DFT results

DFT (r2SCAN) run on In3Pd2Sc3 (space group P-62m, no. 189), (10-10) slab, t_film = 12.8 Å finished: density of electronic states g(E) within roughly 0.2 eV on either side of the Fermi level = 0.726 states/eV per atom
DFT (r2SCAN) run on CaF2 (space group P-62m) finished: valence-band hole effective mass within the ab plane = 8.2 m0, hole effective mass along the c axis = 6.2 m0
DFT (r2SCAN) run on Tl3Mn2CrSe6 (space group C2/m) finished: average partial charge on thallium by Bader partitioning = 0.54 e, average partial charge on manganese by Bader partitioning = 1.19 e, average partial charge on chromium by Bader partitioning = 1.26 e, average partial charge on selenium by Bader partitioning = -0.88 e
r2SCAN shifted to the HSE06 gap run on AsBr2Li5S4 (space group Amm2, no. 38) finished: refractive index in the long-wavelength limit = 2.02, high-frequency dielectric constant = 4.06, n at 589 nm = 2.09, long-wavelength birefringence = 0.051, Δn(589 nm) = 0.065, Abbe value = 19